Computed values

[r2SCAN+U] FeP2O7 (space group P21/c): energy above the hull (EAH) = 105 meV atom⁻¹, N(E_F) = 0.31 per eV per atom, band-structure Sommerfeld coefficient γ_band = 7.2 mJ/(mol K²), D_calc = 2.75 g/cm^3
[r²SCAN] Pt8CuGa2 (space group C2/m): energy above the hull (EAH) = 79 meV atom⁻¹, atomization energy per atom = 5.31 eV/atom, N(E_F) = 0.74 per eV per atom, band-structure Sommerfeld coefficient γ_band = 19.1 mJ/(mol K²), D_calc = 17.95 g/cm^3, DFT+SOC formation energy = -0.290 eV/atom
[r²SCAN] Mg6PdAg3 (space group P2_1/m): energy above the hull (EAH) = 23 meV atom⁻¹, atomization energy per atom = 2.57 eV/atom, N(E_F) = 0.28 per eV per atom, band-structure Sommerfeld coefficient γ_band = 6.6 mJ/(mol K²), D_calc = 5.27 g/cm^3
[r2SCAN+rVV10] Ba3PdP4 (space group Immm): energy above the hull (EAH) = 72 meV atom⁻¹, atomization energy per atom = 4.23 eV/atom, N(E_F) = 0.24 per eV per atom, band-structure Sommerfeld coefficient γ_band = 4.56 mJ/(mol K²), D_calc = 4.89 g/cm^3